GaCuMgLi [P6_3mc, hexagonal]; r2SCAN; unit cell volume (8 atoms): 127.8 Å³
NbTa5N6 [P-62m, hexagonal]; PBEsol; unit cell volume (Z = 1): 134.5 Å³; volume per atom: 11.21 Å³
Hg4ZnS4Te [Imm2]; GAM; unit cell volume (20 atoms): 570.1 Å³
Mg4Sr [I4/m, tetragonal]; r2SCAN; unit cell volume: 280.8 Å³; number of atoms in the cell: 10
La3Pd4Hg4 [Immm]; SevenNet-0 (machine-learned potential); unit cell volume (22 atoms): 524.1 Å³
MnBSn [P2_1/m, monoclinic]; PBEsol; unit cell volume: 76.44 Å³; number of atoms in the cell: 6; volume per atom: 12.74 Å³
layered CrLiO2 [R-3m, rhombohedral]; r2SCAN; unit cell volume (hexagonal axes, Z = 3): 104.0 Å³
Ga5Au3Na [C2, monoclinic]; r2SCAN; unit cell volume (18 atoms): 386.6 Å³
AuSrSi3 [I4mm, tetragonal]; PBE; unit cell volume: 197.3 Å³; number of formula units Z: 2; volume per atom: 19.73 Å³
RhLa2Si2 [C2/m, monoclinic]; r2SCAN; unit cell volume (Z = 4): 459.2 Å³
SnSi3 [Pmn21]; SevenNet-l3i5 (machine-learned potential); unit cell volume: 192.3 Å³; number of formula units Z: 2
AgKF6 [R-3m, rhombohedral]; PBEsol (remark: doubtful: two programs disagree under PBEsol); unit cell volume (hexagonal axes): 361.8 Å³; number of formula units Z: 3
Sb [P6/mmm, hexagonal]; PBEsol; unit cell volume: 27.88 Å³; number of atoms in the cell: 1; volume per atom: 27.88 Å³
ordered LaI2.5Br0.5 [Amm2, orthorhombic]; r2SCAN+D3(BJ); unit cell volume (16 atoms): 615.6 Å³
LaBO3 [Cc, monoclinic]; r2SCAN; unit cell volume (Z = 12): 830.4 Å³
Mg3SnSe4 [I-42m]; PBEsol; unit cell volume: 458.7 Å³; number of formula units Z: 2; volume per atom: 28.67 Å³
SbNi2AlO6 [R3]; PET-OMat-S (machine-learned potential); unit cell volume (hexagonal axes, Z = 3): 308.0 Å³
TaAl [P21/m]; PBEsol; unit cell volume (Z = 2): 65.51 Å³
Al4Si [I4/m, tetragonal]; LDA; unit cell volume (10 atoms): 151.6 Å³
B2 ZnY; r2SCAN; unit cell volume: 45.21 Å³; number of formula units Z: 1
Zn6IrNi5 [Cmmm, orthorhombic]; r2SCAN; unit cell volume (24 atoms): 286.6 Å³
Cr2CaO4 [Pnma, orthorhombic]; r2SCAN+U; unit cell volume: 287.0 Å³; number of atoms in the cell: 28
Sn2ZnSb2 [I4_1/amd, tetragonal]; HSE06+D3; unit cell volume (20 atoms): 617.4 Å³
CdKCsS2 [P3m1, trigonal]; PBEsol; unit cell volume (Z = 1): 157.1 Å³
chalcopyrite GaCuTe2; r2SCAN+rVV10; unit cell volume: 430.4 Å³; number of atoms in the cell: 16; volume per atom: 26.90 Å³
NiY6Si2 [P-62m, hexagonal]; HSE06; unit cell volume (9 atoms): 224.1 Å³
SrCoSi [P4/nmm]; HISS+SOC; unit cell volume: 135.9 Å³; number of formula units Z: 2
Na2MgZnAs2 [P-4m2]; PBEsol; unit cell volume: 129.1 Å³; number of formula units Z: 1
CdSiP2 chalcopyrite; PBEsol; unit cell volume (16 atoms): 334.8 Å³
CuNaAsO4 [I-4, tetragonal]; MACE-MPA-0 (machine-learned potential); unit cell volume: 206.2 Å³; number of formula units Z: 2
Ir3La [R-3m, rhombohedral]; AM05; unit cell volume (hexagonal axes, 36 atoms): 648.4 Å³
Pb3STe2 [P3m1, trigonal]; MACE-MPA-0 (machine-learned potential); unit cell volume: 497.6 Å³; number of formula units Z: 2